Computed values

W2MoCo2Ni7 [C2/m], -4.5% biaxial strain in the (010) plane by DFT-r2SCAN → maximum first-shell bond length around tungsten 2.679 Å, (010) out-of-plane strain 7.402 %
YV₆Sn₄ [No. 166] by DFT-r2SCAN → ρλ along the worst axis 49.3 ×10⁻¹⁶ Ω m²
HfPtS₂Se₂ [No. 12] by rVV10 → bulk elastic modulus 38 GPa
MgGaAlTeSe₃ [No. 1] by r2SCAN+rVV10 and r2SCAN (remark: signs depend on the cell's orientation) → piezo coefficient d31 0.9 pC/N, piezo coefficient d32 -2.1 pC/N, piezo coefficient d33 1.4 pC/N, piezo coefficient d34 -0.7 pC/N, piezo coefficient d35 2.1 pC/N, piezo coefficient d36 -7.1 pC/N
Bi₄GeSe₇ [No. 164] by r2SCAN+rVV10 → stiffness coefficient c11 89.6 GPa, stiffness coefficient c12 24.4 GPa, stiffness coefficient c13 20.7 GPa, stiffness coefficient c33 40.0 GPa, stiffness coefficient c44 20.7 GPa, stiffness coefficient c14 10.0 GPa
KPrO2 [R-3m], at 600 K by DFT-r2SCAN → median heat-carrier speed in the most thermally conductive direction 2.3 km/s, median lifetime of heat-carrying phonons along the direction of highest thermal conductivity 2.5 ps
HoCrB₄ [No. 55] by DFT-r2SCAN → zz component of the Cr electric-field-gradient tensor in its principal axis system 2.33 ×10²¹ V/m², asymmetry parameter η of the Cr EFG tensor 0.61, size of the Cr NMR quadrupolar coupling CQ 8.46 MHz, frequency of the uppermost Cr NQR line 4.48 MHz
Cd2GeSiAs4 [I-4], at 600 K by r2SCAN+rVV10 → lattice contribution to the thermal conductivity parallel to a 3.1 W/mK, b-axis lattice thermal conductivity 3.1 W/mK, κL,c 2.8 W/mK
AgMgIrF₆ [No. 163], at 600 K by DFT-r2SCAN → frequency below which phonons contribute 50% of κL in 100 nm grains 47 cm⁻¹, frequency below which phonons contribute 90% of κL in 100 nm grains 170 cm⁻¹
Cs2Ga2Bi2O [C2/m] by r2SCAN+rVV10 → enthalpy of formation -0.81 eV per atom
AgAu7Al2 [I4/mmm] by DFT-r2SCAN → ⟨V_Bader⟩(Ag) 15.7 Å3, ⟨V_Bader⟩(Au) 22.0 Å3, ⟨V_Bader⟩(Al) 5.5 Å3
yttrium aluminum garnet (YAG) by vdW-DF-cx → C33 325 GPa, C44 108 GPa, C66 108 GPa; vs measured: C44 113.7 GPa (cubic, single crystal, 298 K)
MgAgAs-type HoAuSn by DFT-r2SCAN (remark: 4f levels left out) → theoretical band gap 0.13 eV
MgCrV(PO4)2(OH)2 [P-1] by r2SCAN+U → theoretical band gap 1.60 eV
BaBi₂O₆ [No. 162] by an optimally tuned hybrid with spin-orbit coupling → theoretical band gap 3.39 eV; vs measured: optical gap 2.6 eV (diffuse reflectance)
AcRhRuO₆ [No. 149] by DFT-r2SCAN → zz component of the Rh electric-field-gradient tensor in its principal axis system -13.0 ×10²¹ V/m², asymmetry parameter η of the Rh EFG tensor 0.64, zz component of the Ac electric-field-gradient tensor in its principal axis system -13.3 ×10²¹ V/m², asymmetry parameter η of the Ac EFG tensor 0.30, zz component of the Ru electric-field-gradient tensor in its principal axis system 4.28 ×10²¹ V/m², asymmetry parameter η of the Ru EFG tensor 0.46
barium nickel pyrophosphate (BaNiP₂O₇) [No. 2], at 600 K by r2SCAN+U → lattice thermal conductivity (kL) 1.3 W/mK, lattice thermal conductivity κl in the absence of isotopic disorder 1.3 W/mK, κL at 100 nm grain size 1.2 W/mK, phononic thermal diffusivity 0.49 mm²/s, constant-volume heat capacity 2.77 MJ/(m³ K), anharmonic phonon line width in % of frequency (heat-capacity-weighted average) 4.3
NbNiPt [C2/c] by AM05 → DOS within ~0.2 eV of EF 0.714 states/eV per atom
Sn₂As₂Te₅ [No. 156], P3m1 order with 21% unlike pairs by r2SCAN+rVV10 → DOS within ~0.4 eV of EF 0.175 states/eV per atom, E − E(P3̄m1 order, 29% unlike pairs) 0.280 meV per atom
CaHf₃N₄(100) surface [No. 139] by r2SCAN+rVV10 → work function Φ 1.80 eV
Sr₃Ca₂Mg [No. 65] by DFT-r2SCAN → interband imaginary permittivity ε″ at 3 eV 3.3, interband imaginary permittivity ε″ at 5 eV 1.7
Sr₃MgPtO₆ [No. 167], native O interstitial by r2SCAN with HSE06 band edges (remark: further charges may be stable) → (0/-) defect level above the top of the valence band 2.15 eV, (0/-) defect level below the bottom of the conduction band 2.34 eV, (-/2-) defect level above the top of the valence band 2.54 eV, (-/2-) defect level below the bottom of the conduction band 1.96 eV
alumina (Al₂O₃) [No. 15] by DFT-r2SCAN → effective hole mass parallel to a 1.7 m_e, hole effective mass along b 1.7 m_e
Rb₃Y₁₈Sn₄Se₁₇ [No. 8] by DFT-r2SCAN → surface energy of the most stable facet and termination 0.65 J/m2, Φ (lowest-energy face, lowest-energy termination) 3.26 eV